DFT results

[r2SCAN+U] Li2 Mn1 Na2 O4 (space group C2/m): magnetic moment on the manganese atom = 2.69 μB
[DFT-r2SCAN] La1 Li1 S2 (space group P21/c): energy spacing of the two uppermost valence bands = 0.33 eV
[r2SCAN+rVV10] Sr3SiO5(101) covered by BaSe(100): work of separation = 0.907 J/m², shortest nearest-neighbor distance across the interface = 2.38 Å, interfacial dipole energy = -0.0301 eV
[r2SCAN+rVV10 with HSE06 band edges] rhombohedral GeTe(11-20)/Sc2S3(001) heterostructure: valence band offset ΔE_v (positive if lower in the substrate) = 1.40 eV
[r2SCAN+rVV10] Ba3 Fe1 S6 U1 (space group R-3c): electron effective mass = 2.30 mₑ
[DFT-r2SCAN] interfacial S_P in TiN(001)/InP(001), 0.72×10¹⁴ per cm² (remark: the Fermi level reaches a band edge; an idealized interface; this method failed its lab check on Si and Ge): change in n-type Schottky barrier height (doped − undoped) = 0.14 eV
[r2SCAN+SOC] Au1 Ba1 Li1 S2 (space group P2/c): valence-band spin splitting Δ_v = 0.00 meV, spin-splitting parameter α of the valence band = 0.00 eV Å, conduction-band spin splitting = 0.00 meV, spin-splitting strength α in the conduction band = 0.00 eV Å
[r2SCAN+rVV10] amorphous Sn48Ge20In16Zn16 oxide (remark: a learned potential made the glass): average Born dynamical charge of germanium = 3.57 e, average Born dynamical charge of indium = 3.36 e, average Born dynamical charge of oxygen = -2.03 e, average Born dynamical charge of tin = 4.06 e, average Born dynamical charge of zinc = 2.26 e
[DFT-r2SCAN] Ba1 Rh3 Zn2 (space group P6/mmm), -3.6% biaxial strain in the (0001) plane, other dimensions held (remark: doubtful: the average over energy may be far from the value at the Fermi level itself, and can even change the other way): density of states N(E) averaged over approximately E_F ± 0.2 eV = 0.899 states/eV per atom
[r2SCAN+U] Cr1 O4 Ta1 (space group P21/c): largest spin magnetic moment in an atom-centered sphere = 2.46 μB, energy difference E_non-AM − E_AM between the most stable non-altermagnetic and altermagnetic orders = -11 meV per magnetic atom
[r2SCAN+rVV10] La6 N1 P2 Se3 (space group C2/m): interband contribution to ε_2 at 3 eV = 4.6, interband contribution to ε_2 at 5 eV = 7.4
[r2SCAN+rVV10] Ge1 Pb1 S1 Te1 (space group R3m): average volume per atom = 27.2 Å³ per atom
[DFT-r2SCAN] Cd1 Cs2 O7 P2 (space group Pnma): pressure coefficient of the band gap dE_g/dP = 112 meV/GPa, calculated band-gap deformation potential dE_g/d ln V = -3.40 eV, calculated hydrostatic deformation potential of the lowest direct gap (dE/d ln V) = -3.40 eV, bulk modulus (K) = 30.2 GPa
[DFT-r2SCAN] Al2 Ga1 V2 (space group C2/c): average volume per atom = 14.7 Å³ per atom
[DFT-r2SCAN] Ag4 Ba1 Ca2 La1 (space group R-3m), neutral Ca on the La site, 32-atom cell: average nearest-neighbor outward relaxation at the defect site = -0.003 Å, greatest distance moved by any host atom = 0.035 Å
[DFT-r2SCAN] F1 Pr1 S1 (space group P4/nmm): maximum spin magnetic moment on a single atom = 1.865 μB
[DFT-r2SCAN] Co2 Ga3 Mn1 (space group P4/mmm), (1 0 2) facet: γ_surf = 1.58 J/m²
[DFT-r2SCAN] Ba6 O18 W3 Y2 (space group R-3m): calculated minimum direct energy gap = 3.20 eV, calculated band gap with SOC = 3.10 eV
[DFT-r2SCAN] ordered CaCd0.5Zn0.5TeSe (space group Pmm2): lowest optical phonon frequency at Γ (imaginary shown as negative) = 29.46 cm^-1, average high-frequency dielectric constant = 5.288, mean long-wavelength refractive index = 2.300
[DFT-r2SCAN] Pt1 Si2 Y3 Zn3 (space group P-62m): density of states at the Fermi level with spin-orbit coupling = 0.42 per eV per atom, cohesive energy including spin-orbit coupling = 4.28 eV atom⁻¹
[r2SCAN+rVV10] Ce3 K3 S8 Tl1 (space group R-3m): calculated band gap with SOC = 0.00 eV
[r2SCAN+rVV10] Se3 Tl2 (space group R-3m), (10-14) facet: γ_surf = 0.32 J/m²
[DFT-PBEsol] Cd2 Y1 (space group Fd-3m) (remark: without LO-TO splitting): maximum zone-center phonon frequency (no LO-TO splitting) = 198 cm^-1
[DFT-r2SCAN] Co3 Ga8 Rh2 (space group Cmmm): real part ε_1 of the complex permittivity for 633 nm light = -5.1, Im(ε) at 633 nm = 15